Calculated properties

HfRu3 in Cmcm, No. 63 was studied in r2SCAN meta-GGA, where its cell volume (16 atoms) equals 253.1 Å³.
Within r2SCAN meta-GGA, InAl2F9 in P321 is found to have a cell volume (Z = 1) of 146.6 Å³.
Within DFT (PBEsol), BaCaZn2Sn2 in P-3m1 is found to have a cell volume of 157.8 Å³, a number of formula units Z of 1 and a volume per atom of 26.30 Å³.
Within HSE06 hybrid DFT, Y3Sc5O4 in C2, No. 5 is found to have a cell volume (24 atoms) of 414.9 Å³.
CsTmS2 in P63/mmc, No. 194 was studied in r2SCAN meta-GGA, where its cell volume (Z = 2) equals 224.7 Å³ and its volume per atom equals 28.09 Å³.
Within r2SCAN meta-GGA, Cd3Zn3Se2Te4 in Pm is found to have a cell volume (12 atoms) of 355.7 Å³ and a volume per atom of 29.64 Å³.
Within HSE06 hybrid DFT, NiRh7Pd2 in C2 (remark: doubtful: the cell isn't fully relaxed) is found to have a cell volume (20 atoms) of 283.3 Å³.
Within PET-OMAD-S+D3(BJ) (machine-learned potential), In3Al2As2Bi3 in Imm2, No. 44 is found to have a cell volume of 606.2 Å³, a number of formula units Z of 2 and a volume per atom of 30.31 Å³.
Within r2SCAN meta-GGA, Sr2ZnReO6 in I4/m, No. 87 is found to have a cell volume (Z = 2) of 247.6 Å³ and a volume per atom of 12.38 Å³.
Within revPBE+D3(BJ), 2H-SnS2 in P-3m1 is found to have a cell volume of 64.44 Å³ and a number of atoms in the cell of 3.
Within r2SCAN meta-GGA, MgGa2SnN4 in Pmm2 is found to have a cell volume (8 atoms) of 101.2 Å³.
Within r2SCAN meta-GGA, HfTiCu2Si4 in P4mm, No. 99 is found to have a cell volume (8 atoms) of 114.5 Å³.